We ran DFT-r2SCAN on InPd2Ga (Cmcm) and found that its unit cell volume is 257.7 Å³, its number of formula units Z is 4 and its volume per atom is 16.11 Å³.
We ran DFT-r2SCAN on Cs2AgH3 (C2/m) and found that its unit cell volume is 624.5 Å³ and its number of atoms in the cell is 24.
When triclinic Ti4O7 (P-1) is calculated with PET-OMATPES (a learned potential that was trained on r2SCAN), at its own relaxed structure and not DFT's, the unit cell volume is 232.8 Å³, the number of atoms in the cell is 22 and the volume per atom is 10.58 Å³.
We ran DFT-r2SCAN on cubic YCu3Cr4O12 (Im-3) and found that its unit cell volume is 380.0 Å³ and its number of formula units Z is 2.
When orthorhombic BaRhSi (Pnma) is calculated with DFT-r2SCAN, the unit cell volume (12 atoms) is 331.0 Å³.
We ran DFT-PBEsol on cubic double perovskite Sr2CdWO6 (Fm-3m) and found that its unit cell volume is 551.3 Å³ and its number of formula units Z is 4.
We ran DFT-PBEsol on rhombohedral In3Ga2As2P3 (R3m) and found that its unit cell volume (hexagonal axes) is 729.3 Å³, its number of atoms in the cell is 30 and its volume per atom is 24.31 Å³.
We ran DFT-PBEsol on tetragonal MnNi3Cu3 (I4mm) and found that its unit cell volume (Z = 2) is 154.5 Å³.
We ran DFT-r2SCAN on rhombohedral BaPtC3 (R-3m) and found that its unit cell volume (hexagonal axes) is 488.7 Å³ and its number of atoms in the cell is 30.
We ran r2SCANh on monoclinic Tb2HgO4 (C2/m) and found that its unit cell volume is 418.3 Å³ and its number of atoms in the cell is 28.
We ran DFT-PBE on orthorhombic CdAs (Pbca) and found that its unit cell volume is 396.0 Å³ and its number of atoms in the cell is 16.
When trigonal Ba2MgH6 (P-3m1) is calculated with DFT-r2SCAN, the unit cell volume (9 atoms) is 126.9 Å³.